Computed values

2H-SnS₂ in P3̄m1, antisite S on the Sn sublattice (S_Sn) / r2SCAN+rVV10 with HSE06 band edges (remark: further charges may be stable) / zero-phonon line for electron capture in charge state +1: 1.98 eV / reorganization energy for electron capture by the q = +1 defect: 0.27 eV / avg. phonon energy (e⁻ capture at q = +1): 33 meV / lower-bound Huang-Rhys factor for capture of an electron by the defect with charge +1: 8.3 / classical barrier for nonradiative electron capture in the +1 charge state: 2.69 eV / luminescence peak if a centre of charge +1 captures an electron radiatively: 1.71 eV
NaPO3 in P-1, C on O's site, site 2i at 0.13 0.91 0.24 / r2SCAN with HSE06 band edges / ZPL energy for hole capture by the -1 charge state: 3.77 eV / relaxation energy E_rel (hole capture, initial charge -1): 1.30 eV / mean phonon energy Eph for capture of a hole by the -1 charge state: 84 meV / S (Huang–Rhys, lower bound) for h⁺ capture at q = -1: 15.4 / free-to-bound emission peak (radiative hole capture, initial q = -1): 2.47 eV
monoclinic HgCdO₂ in C2/m, Cd interstitial (Cdᵢ) / DD-RSH-CAM (remark: further charges may be stable; The perfect crystal gains by a distortion that a defect or a carrier set off in the larger supercell, so it is probably unstable at 0 K, and these numbers are for the undistorted form) / ZPL energy for hole capture by the +1 charge state: 1.90 eV / relaxation energy E_rel (hole capture, initial charge +1): 0.87 eV / mean phonon energy Eph for capture of a hole by the +1 charge state: 34 meV / classical barrier height Eb for nonradiative h⁺ capture at q = +1: 0.30 eV / free-to-bound emission peak (radiative hole capture, initial q = +1): 1.03 eV / spectral width of the emission at T = 300 K (h⁺ capture, initial q = +1): 0.53 eV
orthorhombic BiVO₄, missing Bi atom (Va_Bi) / r2SCAN with HSE06 band edges (remark: further charges may be stable) / zero-phonon line for electron capture in charge state +1: 2.47 eV / reorganization energy for electron capture by the q = +1 defect: 1.82 eV
tetragonal Sr₂InTaO₆ in I4/m, Li-for-Sr substitution (Li_Sr) / r2SCAN with HSE06 band edges (remark: The perfect crystal gains by a distortion that a defect or a carrier set off in another calculation, so it is probably unstable at 0 K, and these numbers are for the undistorted form) / zero-phonon line for electron capture in charge state 0: 4.86 eV / reorganization energy for electron capture by the q = 0 defect: 1.25 eV / avg. phonon energy (e⁻ capture at q = 0): 51 meV / lower-bound Huang-Rhys factor for capture of an electron by the defect with charge 0: 24.5 / classical barrier for nonradiative electron capture in the 0 charge state: 2.61 eV / luminescence peak if a centre of charge 0 captures an electron radiatively: 3.61 eV
defect chalcopyrite ZnGa₂Te₄, H interstitial (Hᵢ) / r2SCAN+rVV10 with HSE06 band edges / zero-phonon line for electron capture in charge state 0: 1.28 eV / reorganization energy for electron capture by the q = 0 defect: 1.17 eV
paracelsian-type SrGa₂Si₂O₈, missing Sr atom (V_Sr) / r2SCAN with HSE06 band edges (remark: further charges may be stable) / zero-phonon line for electron capture in charge state -1: 3.53 eV / reorganization energy for electron capture by the q = -1 defect: 1.29 eV / avg. phonon energy (e⁻ capture at q = -1): 76 meV / lower-bound Huang-Rhys factor for capture of an electron by the defect with charge -1: 16.9 / classical barrier for nonradiative electron capture in the -1 charge state: 0.98 eV / luminescence peak if a centre of charge -1 captures an electron radiatively: 2.24 eV
2H-WS2 in P63/mmc, Na on W's site / DFT-HSE06 / ZPL energy for hole capture by the -2 charge state: 1.03 eV / relaxation energy E_rel (hole capture, initial charge -2): 0.04 eV / free-to-bound emission peak (radiative hole capture, initial q = -2): 0.99 eV / spectral width of the emission at T = 300 K (h⁺ capture, initial q = -2): 0.11 eV
monoclinic ScAl₇N₈ in Cm, antisite Al on the N sublattice (Al_N), site 4b at 0.03 0.26 0.18 / r2SCAN with HSE06 band edges (remark: further charges may be stable) / ZPL energy for hole capture by the +2 charge state: 2.75 eV / relaxation energy E_rel (hole capture, initial charge +2): 0.76 eV / mean phonon energy Eph for capture of a hole by the +2 charge state: 69 meV / S (Huang–Rhys, lower bound) for h⁺ capture at q = +2: 10.9 / classical barrier height Eb for nonradiative h⁺ capture at q = +2: 1.31 eV / free-to-bound emission peak (radiative hole capture, initial q = +2): 1.99 eV
orthorhombic LaSi₂P₆ in Cmc2₁, missing P atom (V_P), site 4a at 0 0.08 0.72 / r2SCAN with HSE06 band edges / zero-phonon line for electron capture in charge state -1: 0.75 eV / classical barrier for nonradiative electron capture in the -1 charge state: 0.00 eV
zircon-type TbPO₄, Zr-for-Tb substitution (Zr_Tb) / r2SCAN with HSE06 band edges / ZPL energy for hole capture by the 0 charge state: 5.13 eV / relaxation energy E_rel (hole capture, initial charge 0): 0.90 eV / mean phonon energy Eph for capture of a hole by the 0 charge state: 93 meV / S (Huang–Rhys, lower bound) for h⁺ capture at q = 0: 9.7 / classical barrier height Eb for nonradiative h⁺ capture at q = 0: 4.96 eV / free-to-bound emission peak (radiative hole capture, initial q = 0): 4.23 eV
Rb2Na3ReO6 in C2/m, Pr on Na's site, site 4h at 0 0.17 0.5 / r2SCAN with HSE06 band edges (remark: further charges may be stable) / ZPL energy for hole capture by the +1 charge state: 2.14 eV / relaxation energy E_rel (hole capture, initial charge +1): 0.94 eV / mean phonon energy Eph for capture of a hole by the +1 charge state: 71 meV / S (Huang–Rhys, lower bound) for h⁺ capture at q = +1: 13.2 / classical barrier height Eb for nonradiative h⁺ capture at q = +1: 0.39 eV / free-to-bound emission peak (radiative hole capture, initial q = +1): 1.20 eV
tetragonal BaLa₂PtO₅ in P4/mbm, Zr-for-La substitution (Zr_La) / r2SCAN with HSE06 band edges (remark: further charges may be stable) / ZPL energy for hole capture by the -1 charge state: 2.68 eV / relaxation energy E_rel (hole capture, initial charge -1): 1.33 eV / mean phonon energy Eph for capture of a hole by the -1 charge state: 40 meV / S (Huang–Rhys, lower bound) for h⁺ capture at q = -1: 33.1 / classical barrier height Eb for nonradiative h⁺ capture at q = -1: 0.35 eV / free-to-bound emission peak (radiative hole capture, initial q = -1): 1.35 eV
tetragonal ZnGa₂S₄ in P4̄2m, N-for-S substitution (N_S) / r2SCAN with HSE06 band edges / zero-phonon line for electron capture in charge state 0: 1.84 eV / reorganization energy for electron capture by the q = 0 defect: 0.59 eV / avg. phonon energy (e⁻ capture at q = 0): 35 meV / lower-bound Huang-Rhys factor for capture of an electron by the defect with charge 0: 16.9 / classical barrier for nonradiative electron capture in the 0 charge state: 0.66 eV / luminescence peak if a centre of charge 0 captures an electron radiatively: 1.25 eV
2H-MoS₂ in P6₃/mmc, K-for-Mo substitution (K_Mo) / DFT-HSE06 / zero-phonon line for electron capture in charge state -1: 0.75 eV / reorganization energy for electron capture by the q = -1 defect: 0.19 eV / avg. phonon energy (e⁻ capture at q = -1): 22 meV / lower-bound Huang-Rhys factor for capture of an electron by the defect with charge -1: 8.9 / classical barrier for nonradiative electron capture in the -1 charge state: 0.41 eV / luminescence peak if a centre of charge -1 captures an electron radiatively: 0.56 eV
rhombohedral GaAlO₃ in R32, missing Ga atom (V_Ga) / r2SCAN with HSE06 band edges / zero-phonon line for electron capture in charge state -2: 3.21 eV / reorganization energy for electron capture by the q = -2 defect: 1.35 eV / avg. phonon energy (e⁻ capture at q = -2): 72 meV / lower-bound Huang-Rhys factor for capture of an electron by the defect with charge -2: 18.7 / classical barrier for nonradiative electron capture in the -2 charge state: 0.64 eV / luminescence peak if a centre of charge -2 captures an electron radiatively: 1.86 eV